Simulation summary

optPBE-vdW run on BaPdRhGe2 (space group #22) finished: density of states within about 0.4 eV of the Fermi level = 0.565 states/eV per atom
r²SCAN run on BiZn2ScO6 (space group #146) finished: mean phonon frequency (Bi) = 159 cm-1, mean phonon frequency (Zn) = 166 cm-1, mean phonon frequency (Sc) = 270 cm-1, mean phonon frequency (O) = 412 cm-1
HSE06 run on Ta12RhAuSb2 (space group #25), +0.8% biaxial strain in the (001) plane finished: volume = 18 Å³/atom
r²SCAN run on Ba2Ca6Zn3Ag (space group #107) finished: density = 3.412 g/cm³, mean distance to the nearest neighbour = 3.223 Å, lattice constant a = 5.390 Å, lattice constant c = 27.45 Å, mean distance from Zn to its 8 nearest neighbours = 3.270 Å, mean distance from Ag to its 8 nearest neighbours = 3.216 Å
r²SCAN run on Fe12As5 (space group #155) finished: bulk modulus = 122 GPa
Boltzmann equation in PET-MAD, on a structure that the potential relaxed and DFT didn't run on ReAlGe (space group I4mm), temperature: 300 finished: mean lattice thermal conductivity at 300 K by the Boltzmann equation in a learned potential = 20.53 W/(m K), lattice thermal conductivity in its best direction at 300 K by the Boltzmann equation in a learned potential = 20.65 W/(m K), lattice thermal conductivity in its worst direction at 300 K by the Boltzmann equation in a learned potential = 20.29 W/(m K), ratio of the best direction's lattice thermal conductivity to the worst's at 300 K by the Boltzmann equation in a learned potential = 1.02, mean lattice thermal conductivity with one isotope of each element at 300 K by the Boltzmann equation in a learned potential = 21.11 W/(m K), mean width of the phonons, as a share of their frequency, at 300 K by the Boltzmann equation in a learned potential = 0.65 %
r2SCAN with HSE06 band edges run on Si2(CN2)N2 (space group #41), native N interstitial (N_i), in equilibrium with the phases into which the crystal would decompose finished: formation energy with Fermi level in mid gap = 3.75 eV
r2SCAN+rVV10 run on Sr2HfS4 (space group P21/m) finished: hole mass (along b) = 0.54 m_e, hole mass (at 8° from [10−1]) = 3.1 m_e, hole mass (at 18° from [101]) = 4.7 m_e
r2SCAN shifted to the HSE06 gap run on ZrTi2Ni4Sb4 (space group #121) finished: refractive index at long wavelengths = 4.28, electronic permittivity = 18.3, refractive index at 589 nm = 4.89, birefringence at long wavelengths = 0.034, birefringence at 589 nm = 0.240, onset of direct absorption at 1 per μm = 1.42 eV
r2SCAN+SOC run on tetragonal NH6PO4, electron carriers finished: Seebeck coefficient at 300 K (doping 1e+18 per cm³) = -409 μV/K, Seebeck coefficient at 300 K (doping 1e+19 per cm³) = -217 μV/K, Seebeck coefficient at 300 K (doping 1e+20 per cm³) = -71 μV/K
PBEsol+U+SOC run on InCdTiCl6 (space group #149) finished: net magnetic moment = 0.1 μB/atom
r²SCAN run on TlInSiF6 (space group #156) finished: field gradient Vzz (Tl) = 4.08 ×10²¹ V/m², field gradient's asymmetry (Tl) = 0.00, field gradient Vzz (In) = 1.09 ×10²¹ V/m², field gradient's asymmetry (In) = 0.00, quadrupole coupling size (In) = 20.3 MHz, highest NQR line (In) = 3.38 MHz